| compound | symmetry | case | functional | remark | result |
|---|---|---|---|---|---|
| cubic HoS (100) with a tetragonal Sn (100) overlayer | - | - | r2SCAN+rVV10 | - | work of separation 1.34 J/m²; shortest distance across 3.13 Å; contact potential 1.65 eV |
| glassy Hf0.78La0.22O0.868N0.682 | - | - | r2SCAN+rVV10 | a learned potential made the glass; this method failed its lab check; its conductivities tend to be low | Allen-Feldman thermal conductivity (100 K) 0.406 W/(m K); Allen-Feldman thermal conductivity (150 K) 0.536 W/(m K); Allen-Feldman thermal conductivity (200 K) 0.633 W/(m K); Allen-Feldman thermal conductivity (250 K) 0.704 W/(m K); Allen-Feldman thermal conductivity (400 K) 0.817 W/(m K); Allen-Feldman thermal conductivity (500 K) 0.852 W/(m K) |
| Pt5NiTi6 | C2/m | - | r²SCAN | - | net magnetic moment 0.00 μB per atom |
| Ga8FeDy2 | P4/mmm | - | r²SCAN | - | electrons per atom (filled shells, Dy 5d) 2.6; band centre from the Fermi level (filled shells, Dy 5d) -2.88 eV; electrons per atom (filled shells, Fe 3d) 6.9; band centre from the Fermi level (filled shells, Fe 3d) -2.32 eV; electrons per atom (filled shells, Ga 4s) 1.1; band centre from the Fermi level (filled shells, Ga 4s) -6.39 eV |
| Zn6Ru | Fm-3m | - | r²SCAN | - | formation energy -0.16 eV per atom |
| Hf3SSeTe4 | P3m1 | at 2 GPa | r²SCAN | - | density of states within about 0.2 eV of the Fermi level 0.171 states/eV per atom |
| nickel tungstate | P2/c | - | r2SCAN+U | - | elastic constant (C44) 87.4 GPa; elastic constant (C55) 96.3 GPa; elastic constant (C66) 55.9 GPa; elastic constant (C15) 12.1 GPa; elastic constant (C25) -3.3 GPa; elastic constant (C35) 34.6 GPa |
| ScYSr2Se4 | P2/m | - | r2SCAN+rVV10 | metallic, and in good metals electrons carry most of the heat | bulk over shear modulus 1.58; longitudinal sound speed 4.86 km/s; transverse sound speed 2.85 km/s; mean sound speed 3.15 km/s; Debye temperature 319 K; minimum lattice thermal conductivity 0.68 W/(m K) |
| AuLa2As2O | C2/m | - | r2SCAN+SOC | The undoped crystal's own electrons and holes change the coefficient by 10 μV/K or more up to 10¹⁹ per cm³ at 300 K, up to 10²⁰ at 600 K and up to 10²⁰ at 900 K, and the second set's often at heavier doping and lower temperature too. Those values, of which some even have their sign reversed, hang on the gap, and on giving electrons and holes the same relaxation time. r2SCAN usually makes a gap too narrow. HSE06 gives these bands a gap of 0.27 eV | undoped conductivity over relaxation time (third, 300 K) 0.074 ×10¹⁸ per Ω m s; undoped conductivity over relaxation time (third, 600 K) 0.65 ×10¹⁸ per Ω m s; undoped conductivity over relaxation time (third, 900 K) 1.6 ×10¹⁸ per Ω m s |
| glassy La20Al20O60 | - | electrons trapped by the film itself | HSE | this method missed its lab check; a learned potential made the glass; only 2 of 6 sites gave a value | standard deviation over sites of the vertical level above valence band (charge -1 to -2) 0.10 eV |
| PdLaCa2Ba | P4/mmm | - | r²SCAN | - | resistivity times mean free path along worst axis 39.9 ×10⁻¹⁶ Ω m² |
| Sr3S2Se | P-3m1 | - | TASK | - | mean electron effective mass 0.42 electron masses |
| In (001)–1L HfSe2 interface | - | - | r2SCAN+rVV10 | - | unrelaxed work of separation 0.441 J/m²; spacing 3.124 Å; work function of the contact 4.013 eV; change of vacuum level on adding the sheet 0.884 eV |
| Ga2RuMg6 | P-62m | - | r²SCAN | metallic, and in good metals electrons carry most of the heat | bulk over shear modulus 1.60; longitudinal sound speed 5.40 km/s; transverse sound speed 3.15 km/s; mean sound speed 3.49 km/s; Debye temperature 392 K; minimum lattice thermal conductivity 0.93 W/(m K) |
| MgNa2Si5O12 pyroxene | - | positive charge carriers (holes) | HSE06+SOC | The holes are so heavy that they may hop rather than move in bands, which the calculation assumes | Seebeck coefficient at 300 K (doping 1e+18 per cm³) 750 μV/K; Seebeck coefficient at 300 K (doping 1e+19 per cm³) 551 μV/K; Seebeck coefficient at 300 K (doping 1e+20 per cm³) 354 μV/K; Seebeck coefficient at 300 K (doping 1e+21 per cm³) 165 μV/K |
| HfSbS4 | C2/m | - | r2SCAN+rVV10 | has imaginary modes | most imaginary phonon frequency -86 cm-1; highest phonon frequency 333 cm-1 |
| In2CaBa2P4 | C2/m | - | r2SCAN+rVV10 shifted to the HSE06 gap | - | refractive index at long wavelengths 3.04; electronic permittivity 9.23; refractive index at 589 nm 3.63; birefringence at long wavelengths 0.116; birefringence at 589 nm 0.254; onset of direct absorption at 1 per μm 1.43 eV |
| rubidium pentafluoroantimonate | Cmcm | - | r²SCAN | - | electronic permittivity 2.32; ionic permittivity 4.57; refractive index 1.52; birefringence 0.052; reflectance below the gap 0.043; electronic polarisability 10.9 Å³ per formula unit |
| V3SrO9 | C2221 | - | an independent-particle absorption spectrum (r2SCAN, shifted to HSE06's gap) | - | photon energy at which absorption reaches 1 per μm 1.61 eV; long-wave birefringence by independent particles 0.717; spread of the onset of absorption between polarisations 0.17 eV; long-wave refractive index by independent particles 2.19; electronic permittivity by independent particles 4.80; limiting solar efficiency of a film 50 nm thick 15.7 % |
| AmAgCs2Br6 | Fm-3m | - | HSE | - | computed band gap 1.98 eV |
| barium nitride hydride | R-3m | V_Ba | r2SCAN with HSE06 band edges | - | zero phonon line (electron capture at charge +4) 1.18 eV; relaxation energy (electron capture at charge +4) 0.63 eV; mean phonon energy (electron capture at charge +4) 47 meV; lower bound on the Huang Rhys factor (electron capture at charge +4) 13.4; classical barrier to nonradiative capture (electron capture at charge +4) 0.12 eV; emission peak if radiative (electron capture at charge +4) 0.55 eV |
| CoRh5Ir2 | I4/mmm | - | r²SCAN | - | plasma frequency 4.72 eV; rms Fermi velocity 3.41 ×10⁵ m/s; resistivity times mean free path 8.31 ×10⁻¹⁶ Ω m²; lowest plasma frequency 4.65 eV; highest plasma frequency 4.75 eV; resistivity times mean free path along best axis 8.27 ×10⁻¹⁶ Ω m² |
| ZnCaBaAs2 | Cmc21 | - | r2SCAN+rVV10 | - | gap slope with pressure -41.5 meV/GPa; computed gap slope with log volume 2.00 eV; computed least direct gap slope with log volume 2.03 eV; hydrostatic bulk modulus 48.2 GPa |
| AgMnAs2O7 | C2 | - | r2SCAN+SOC | - | orbital moments (spins along b, Ag) 0.011 μB; orbital moments (spins along b, Mn) -0.023 μB |